Calculated properties

Crystal & Space group & System & Functional & Result \\
\hline
rhombohedral Ta$_{2}$Sr$_{3}$O$_{8}$ & R$\bar{3}$m & +2% strain along the [1$\bar{1}$00] axis, no transverse cell relaxation & r2SCAN & average nearest-neighbor distance 1.997 angstrom; min. O–1NN distance 1.837 angstrom; maximum distance from O to its first-shell neighbors 1.869 angstrom \\
orthorhombic KFr$_{3}$Br$_{4}$ & Cmmm & +3% strain along the [010] axis, no transverse cell relaxation & HSE06 & average nearest-neighbor distance 3.616 angstrom; min. K–1NN distance 3.523 angstrom; maximum distance from K to its first-shell neighbors 3.626 angstrom \\
cubic CdO(001) surface & Pm$\bar{3}$n & film thickness 11.4 Å & HSE06 & average nearest-neighbor distance 2.143 angstrom; separation of the film's two opposite outermost atomic planes 9.178 angstrom; minimum atomic pair distance r$_{min}$ 2.097 angstrom \\
tetragonal Zr$_{2}$La$_{2}$O$_{5}$Te$_{2}$(101) surface & I4/mmm & film thickness 4.1 Å & HSE06 & average nearest-neighbor distance 2.293 angstrom; separation of the film's two opposite outermost atomic planes 3.587 angstrom; minimum atomic pair distance r$_{min}$ 1.912 angstrom \\